First-principles data

cubic AgAlCuPt (F-43m); DFT (PBEsol); lowest zone-center optical phonon frequency (negative if imaginary): 139.5 1/cm
monoclinic Ca2LaNbO6 (C2/m); SevenNet-0 (machine-learned potential); lowest zone-center optical phonon frequency (negative if imaginary): 38.87 1/cm
rhombohedral C2N2TaZr3 (R-3m), (0001) in-plane biaxial strain of +1.5%; DFT (PBEsol); lowest zone-center optical phonon frequency (negative if imaginary): 113.4 1/cm
tetragonal AgCu2Se4V (P-42m); DFT (PBEsol); lowest zone-center optical phonon frequency (negative if imaginary): 58.80 1/cm
trigonal Te6Ti2Zr (P-31m); BEEF-vdW; lowest zone-center optical phonon frequency (negative if imaginary): 69.01 1/cm
tetragonal H4PtSr2 (I4/mmm), (001) in-plane biaxial strain of +1%; HSE06 hybrid DFT; lowest zone-center optical phonon frequency (negative if imaginary): 78.76 1/cm
trigonal InN3Sc2 (P-3m1), -0.5% strain applied along the [0001] axis; DFT (PBEsol); lowest zone-center optical phonon frequency (negative if imaginary): 121.2 1/cm; κl,avg (300 K): 13.09 W/m·K; κph(300 K) perpendicular to the c axis: 14.42 W/m·K; κph ∥ c at 300 K: 10.43 W/m·K; directionally averaged lattice thermal conductivity at 300 K without isotope scattering: 13.10 W/m·K
trigonal CGe3Pb3Sn (P3m1); DFT (PBEsol); lowest zone-center optical phonon frequency (negative if imaginary): 20.62 1/cm
K2SnH6 (P-3m1); r2SCAN meta-GGA; lowest zone-center optical phonon frequency (negative if imaginary): 97.67 1/cm; mean high-frequency relative permittivity: 3.350; orientationally averaged refractive index in the long-wavelength limit: 1.830
cubic HfO4Zn2 (Fd-3m); r2SCAN meta-GGA; lowest zone-center optical phonon frequency (negative if imaginary): 109.0 1/cm; κl,avg (300 K): 8.739 W/m·K; directionally averaged lattice thermal conductivity at 300 K without isotope scattering: 8.794 W/m·K
BaRhPO6 (P312); DFT (PBEsol); lowest zone-center optical phonon frequency (negative if imaginary): 93.06 1/cm
rhombohedral InSb2Sn (R-3m); AM05; lowest zone-center optical phonon frequency (negative if imaginary): 86.47 1/cm